Computed values

r2SCAN predicts that Sr2Zn3Ga4Ge (#115) has a width of hyperbolic range of 0.00 eV and a mean interband ε2 from 800 to 2500 nm of 30.
r2SCAN predicts that NbV5W6 (#71) has a mean Bader basin volume (Nb) of 13.7 Å³, a mean Bader basin volume (V) of 10.3 Å³ and a mean Bader basin volume (W) of 18.8 Å³.